DFT results

Crystal; Space group; Functional; Result
Ga2YN3; P-3m1; PET-MAD-S 1.6 (machine-learned potential); volume of the conventional unit cell (6 atoms) 66.28 Å³
VNbC; P3m1; optB86b-vdW; "volume of the conventional unit cell 37.53 Å³; number of atoms in the cell 3"
ScCs2Se3; Cmcm; r2SCAN+rVV10; "unit cell volume (Z = 4) 848.9 Å³; volume per atom 35.37 Å³"
1T-HfS2; P-3m1; PET-MAD-S 1.6+D3(BJ) (machine-learned potential); "unit cell volume 67.09 Å³; number of formula units Z 1"
BaPdP; P63/mmc; r2SCAN; volume of the unit cell (6 atoms) 146.5 Å³
Bi2SnPb; P-6m2; LDA; unit cell volume (Z = 1) 150.6 Å³
TiHfSi2C4; P3m1; vdW-DF-cx; "conventional cell volume 99.90 Å³; number of formula units Z 1"
Zn2SeTe; P3m1; PW91; "unit cell volume 108.5 Å³; number of formula units Z 1; volume per atom 27.13 Å³"
CuCoK8P4; P2/m; MACE-MPA-0 (machine-learned potential); "unit-cell volume 473.5 Å³; number of atoms in the cell 14"
NaP; P4/mmm; PBE; cell volume V (2 atoms) 35.49 Å³
NbTlF6; Fm-3m; r2SCAN; "unit cell volume 836.8 Å³; number of formula units Z 4"
Ba4LuSbO8; Cmmm; r2SCAN; "unit cell volume 469.8 Å³; number of formula units Z 2; volume per atom 16.78 Å³"
Al3PtY2; R-3m; MS2; "unit cell volume (hexagonal axes) 344.5 Å³; number of formula units Z 3"
In2Al2Sb3N; Cmm2; MACE-MPA-0 (machine-learned potential); "unit cell volume 421.8 Å³; number of atoms in the cell 16; volume per atom 26.36 Å³"
PtIr; Pm-3m; MACE-MPA-0 (machine-learned potential); "cell volume 31.28 Å³; number of atoms in the cell 2"
FeBaO3; Pm-3m; r2SCAN; unit cell volume (5 atoms) 61.12 Å³